Simulation summary

DFT (PBEsol) predicts that triclinic LiZnPTeSe<sub>3</sub> [P1, #1] has a volume of the conventional unit cell of 179.4 Å³ and a number of formula units Z of 1.
optB86b-vdW gives Pb6S2TeSe3 [Amm2] a conventional cell volume (Z = 2) of 699.4 Å³.
DFT (r2SCAN) gives orthorhombic La<sub>2</sub>Ir<sub>3</sub>Si<sub>5</sub> [Ibam, #72] a unit cell volume of 703.6 Å³ and a number of formula units Z of 4.
rev-vdW-DF2 predicts that CsSrBr2Cl [Pm] has a cell volume (5 atoms) of 201.3 Å³.
SCAN predicts that B2 cobalt aluminide has a cell volume of 22.40 Å³ and a number of atoms in the cell of 2.
DFT (r2SCAN) predicts that Y2Pt9Sb [P4/mmm] has a unit-cell volume of 203.8 Å³ and a number of atoms in the cell of 12.
rMS-RPBEl gives trigonal Ta<sub>2</sub>Mo<sub>4</sub>C<sub>3</sub>N<sub>3</sub> [P3m1, #156] a volume of the unit cell of 124.2 Å³ and a number of formula units Z of 1.
DFT (r2SCAN) gives trigonal Tl<sub>3</sub>IrF<sub>6</sub> [P-3m1, #164] a unit cell volume (10 atoms) of 216.5 Å³.
MACE-MPA-0 (machine-learned potential) predicts that trigonal CdZn<sub>2</sub>O<sub>3</sub> [P3m1, #156] has a volume of the conventional unit cell of 82.93 Å³, a number of atoms in the cell of 6 and a volume per atom of 13.82 Å³.
r2SCAN+rVV10 predicts that Zr2TiSn2Se10 [P3m1] has a cell volume V (Z = 1) of 379.6 Å³ and a volume per atom of 25.31 Å³.
hybrid DFT (HSE06) predicts that cubic Co<sub>3</sub>PtN [Pm-3m, #221] has a unit cell volume (5 atoms) of 55.94 Å³.
DFT (r2SCAN) gives rhombohedral TiVN<sub>2</sub> [R-3m, #166] a volume of the conventional unit cell (hexagonal axes) of 111.4 Å³ and a number of formula units Z of 3.
vdW-DF3-opt2 gives orthorhombic VIr<sub>3</sub> [Pmmn, #59] a unit cell volume of 110.6 Å³ and a number of formula units Z of 2.
DFT (r2SCAN) predicts that tetragonal Ni<sub>13</sub>Zn<sub>3</sub> [I4/mmm, #139] has a unit cell volume of 348.5 Å³ and a number of formula units Z of 2.
MACE-MPA-0 (machine-learned potential) predicts that TaNb2P3 [Immm] has a cell volume (12 atoms) of 181.5 Å³ and a volume per atom of 15.12 Å³.
r2SCAN+SOC gives monoclinic Ti<sub>3</sub>Ge<sub>5</sub>As [C2, #5] a unit cell volume (Z = 2) of 283.9 Å³ and a volume per atom of 15.77 Å³.